At the GGA-PBEsol level, Hg incorporated on the Al sublattice (site 6 of 6) in monoclinic Al<sub>2</sub>O<sub>3</sub> (space group Pm) (1 in every 12 substituted) shows a total spin magnetic moment of the cell of 1 Bohr magnetons and a largest local spin magnetic moment μ<sub>spin</sub> of 0.238 Bohr magnetons.

At the r²SCAN level, neutral V_In in Al4GaInSb6 (space group Pm) (48-atom cell) (remark: doubtful) shows a total spin magnetic moment of the cell of 0.253 Bohr magnetons and a largest local spin magnetic moment μ<sub>spin</sub> of 0.060 Bohr magnetons.

At the mBJ level, Sb incorporated on the Mg sublattice in cubic MgO<sub>2</sub> (1 in every 16 substituted) shows a total spin magnetic moment of the cell of 1 Bohr magnetons and a largest local spin magnetic moment μ<sub>spin</sub> of 0.094 Bohr magnetons.

According to LDA, Pb incorporated on the Na sublattice (site 2 of 2) in tetragonal Na<sub>2</sub>CdTiO<sub>4</sub> (space group I-4) (with 25% lead) (remark: doubtful) has a total spin magnetic moment of the cell of 0.455 Bohr magnetons and a largest local spin magnetic moment μ<sub>spin</sub> of 0.053 Bohr magnetons.

According to SCAN+rVV10, Sb incorporated on the Ag sublattice in delafossite AgGaO<sub>2</sub> (space group R-3m) (1 in every 7 substituted) (remark: doubtful) has a total spin magnetic moment of the cell of 0.291 Bohr magnetons and a largest local spin magnetic moment μ<sub>spin</sub> of 0.053 Bohr magnetons.

At the HSE06+D3(BJ) level, In substituting for Pt in VPt2Se6 (space group P-31m) (25% In) shows a total spin magnetic moment of the cell of 1.777 Bohr magnetons and a largest local spin magnetic moment μ<sub>spin</sub> of 1.280 Bohr magnetons.

According to GGA-PBEsol, Mg substituting for V in Ca3V2O8 (space group C2/m) (1 in 8) has a total spin magnetic moment of the cell of 3 Bohr magnetons and a largest local spin magnetic moment μ<sub>spin</sub> of 0.671 Bohr magnetons.

According to HSE06+D3(BJ), Ag incorporated on the vanadium sublattice in 1T-VSe<sub>2</sub> (1 in every 9 substituted) has a total spin magnetic moment of the cell of 8.356 Bohr magnetons and a largest local spin magnetic moment μ<sub>spin</sub> of 1.989 Bohr magnetons.

At the TASK level, Se incorporated on the Br sublattice in orthorhombic Li<sub>5</sub>NBr<sub>2</sub> (space group Immm) (1 in every 8 substituted) shows a total spin magnetic moment of the cell of 1 Bohr magnetons and a largest local spin magnetic moment μ<sub>spin</sub> of 0.293 Bohr magnetons.

According to WC, neutral F in an interstitial position in trigonal NaFeAlH<sub>6</sub> (space group P312) (72-atom host supercell) has a total spin magnetic moment of the cell of 1 Bohr magnetons.

At the LDA level, a neutral Ga-site vacancy (site 7 of 7) in monoclinic Ga<sub>7</sub>P<sub>4</sub>As<sub>2</sub>Sb (space group Cm) (42-atom host supercell) (remark: doubtful) shows a total spin magnetic moment of the cell of 0.230 Bohr magnetons and a largest local spin magnetic moment μ<sub>spin</sub> of 0.072 Bohr magnetons.

According to GGA-PBEsol, a neutral Lu-site vacancy in orthorhombic LaLuAl<sub>2</sub>O<sub>6</sub> (space group Imm2) (40-atom host supercell) has a total spin magnetic moment of the cell of 2.998 Bohr magnetons and a largest local spin magnetic moment μ<sub>spin</sub> of 0.247 Bohr magnetons.

According to TASK, Te incorporated on the Cl sublattice in cubic K<sub>4</sub>AuCl<sub>3</sub> (space group Pm-3m) (1 in every 12 substituted) has a total spin magnetic moment of the cell of 1 Bohr magnetons and a largest local spin magnetic moment μ<sub>spin</sub> of 0.465 Bohr magnetons.

At the r²SCAN level, Ge incorporated on the As sublattice in triclinic Ag<sub>2</sub>VAsO<sub>6</sub> (space group P-1) (1 in every 4 substituted) shows a total spin magnetic moment of the cell of 1 Bohr magnetons and a largest local spin magnetic moment μ<sub>spin</sub> of 0.159 Bohr magnetons.

According to GGA-PBEsol, Cr substituting for Ni in 2H-BaNiO3 (space group P63/mmc) (1 in 6) has a total spin magnetic moment of the cell of 2 Bohr magnetons and a largest local spin magnetic moment μ<sub>spin</sub> of 1.396 Bohr magnetons.

According to GGA-PBEsol, neutral interstitial B in monoclinic Ga<sub>2</sub>AlB<sub>3</sub>As<sub>6</sub> (space group Cm) (48-atom host supercell) (remark: doubtful: it relaxed to a cell whose proportions differ from the given one's by over 8%) has a total spin magnetic moment of the cell of 0.667 Bohr magnetons and a largest local spin magnetic moment μ<sub>spin</sub> of 0.089 Bohr magnetons.

According to TASK, As substituting for Zn in ZnO2 (space group Pa-3) (1 in 16) has a total spin magnetic moment of the cell of 0.994 Bohr magnetons and a largest local spin magnetic moment μ<sub>spin</sub> of 0.066 Bohr magnetons.

At the mTASK level, B incorporated on the Ge sublattice in monoclinic HfGeO<sub>4</sub> (space group C2/c) (1 in every 4 substituted) shows a total spin magnetic moment of the cell of 1 Bohr magnetons and a largest local spin magnetic moment μ<sub>spin</sub> of 0.209 Bohr magnetons.

According to GGA-PBEsol, Pb substituting for In (next to 1 P and 3 S) in In5P3S3 (space group Pm) (1 in 15) (remark: doubtful: the moment doesn't fit the electron count, so bands are partly filled on this k-mesh) has a total spin magnetic moment of the cell of 0.828 Bohr magnetons and a largest local spin magnetic moment μ<sub>spin</sub> of 0.140 Bohr magnetons.

At the TASK level, a neutral In-site vacancy in cubic Rb<sub>2</sub>LiInF<sub>6</sub> (space group Fm-3m) (40-atom host supercell) shows a total spin magnetic moment of the cell of 3 Bohr magnetons and a largest local spin magnetic moment μ<sub>spin</sub> of 0.355 Bohr magnetons.

At the HSE06 level, Cd substituting for Sb (8-fold site) in YbMnSb2 (space group P4/nmm) (1 in 16) (remark: doubtful; 4f moments left out) shows a total spin magnetic moment of the cell of 0.250 Bohr magnetons and a largest local spin magnetic moment μ<sub>spin</sub> of 4.302 Bohr magnetons.

According to GGA-PBEsol, a neutral H vacancy in K4H3F (space group Pm-3m) (32-atom cell) has a total spin magnetic moment of the cell of 1 Bohr magnetons and a largest local spin magnetic moment μ<sub>spin</sub> of 0.011 Bohr magnetons.

At the mTASK level, Ca incorporated on the Y sublattice in tetragonal Ba<sub>2</sub>YTaO<sub>6</sub> (space group I4/m) (1 in every 4 substituted) shows a total spin magnetic moment of the cell of 1 Bohr magnetons and a largest local spin magnetic moment μ<sub>spin</sub> of 0.066 Bohr magnetons.

At the LDA+U level, Hg incorporated on the Ag sublattice in orthorhombic AgC<sub>4</sub>N<sub>3</sub> (space group Ima2) (1 in every 4 substituted) (remark: doubtful) shows a total spin magnetic moment of the cell of 0.332 Bohr magnetons and a largest local spin magnetic moment μ<sub>spin</sub> of 0.124 Bohr magnetons.

At the GGA-PBEsol level, P incorporated on the O sublattice (next to 1 Al) in tetragonal Ca<sub>3</sub>Al<sub>2</sub>O<sub>6</sub> (space group I4/mmm) (1 in every 30 substituted) shows a total spin magnetic moment of the cell of 1 Bohr magnetons and a largest local spin magnetic moment μ<sub>spin</sub> of 0.372 Bohr magnetons.

According to r²SCAN, a neutral Pd-site vacancy (next to 3 Cu, 1 Ni and 8 Pd) in monoclinic Pd<sub>6</sub>NiCu (space group C2/m) (32-atom host supercell) (remark: doubtful) has a total spin magnetic moment of the cell of 10.02 Bohr magnetons.

At the vdW-DF-C09 level, N incorporated on the O sublattice (site 2 of 5) in orthorhombic SiO<sub>2</sub> (space group Cmc2<sub>1</sub>) (1 in every 16 substituted) shows a total spin magnetic moment of the cell of 1 Bohr magnetons and a largest local spin magnetic moment μ<sub>spin</sub> of 0.704 Bohr magnetons.

According to r²SCAN+rVV10, C incorporated on the N sublattice in cubic K<sub>2</sub>NiPbN<sub>6</sub>O<sub>12</sub> (space group Fm-3) (1 in every 12 substituted) has a total spin magnetic moment of the cell of 3 Bohr magnetons and a largest local spin magnetic moment μ<sub>spin</sub> of 1.506 Bohr magnetons.

According to EV93, Ge incorporated on the Al sublattice in cubic AlVO<sub>4</sub> (space group F-43m) (with 12.5% germanium) has a total spin magnetic moment of the cell of 1.001 Bohr magnetons and a largest local spin magnetic moment μ<sub>spin</sub> of 0.226 Bohr magnetons.

At the MGGAC level, Cr substituting for Ge in CuInGeO4 (space group Cc) (1 in 4) shows a total spin magnetic moment of the cell of 1.996 Bohr magnetons.

According to r²SCAN, a neutral Al-on-Ta antisite in LiTaCoAl (space group F-43m) (32-atom cell) has a total spin magnetic moment of the cell of 2 Bohr magnetons and a largest local spin magnetic moment μ<sub>spin</sub> of 0.349 Bohr magnetons.

According to r²SCAN, As incorporated on the Se sublattice in tetragonal Sr<sub>2</sub>Mn<sub>2</sub>OSe<sub>2</sub>F<sub>2</sub> (space group I4/mmm) (1 in every 8 substituted) (remark: doubtful) has a total spin magnetic moment of the cell of 0.000 Bohr magnetons and a largest local spin magnetic moment μ<sub>spin</sub> of 4.063 Bohr magnetons.